DFT results

ThNi₃ (R-3m)
functional: r2SCAN+rVV10
unit-cell volume (hexagonal axes): 527.0 Å³
number of formula units Z: 9

CuB2GeO6 (R-3)
functional: r²SCAN
unit-cell volume (hexagonal axes): 260.7 Å³
number of formula units Z: 3

Pd₅Cu₂ (C2/m)
functional: LDA
unit-cell volume (Z = 2): 185.5 Å³

Hg4Zn2Se3Te3 (Cm)
functional: PET-MAD-S 1.6 (machine-learned potential)
unit-cell volume: 723.8 Å³
number of atoms in the cell: 24

AlB₃N₄ (Pmm2)
functional: rev-vdW-DF2
unit-cell volume (Z = 2): 154.2 Å³
volume per atom: 9.639 Å³

Sn2TeS (P4/mmm)
functional: PBEsol
unit-cell volume: 112.9 Å³
number of formula units Z: 1

antifluorite Mg₂Ge (Fm-3m)
functional: r²SCAN
unit-cell volume (12 atoms): 258.1 Å³
volume per atom: 21.51 Å³

ZrTi₂N₃ (Cmcm)
functional: PET-OMat-S (machine-learned potential)
unit-cell volume: 254.0 Å³
number of formula units Z: 4
volume per atom: 10.58 Å³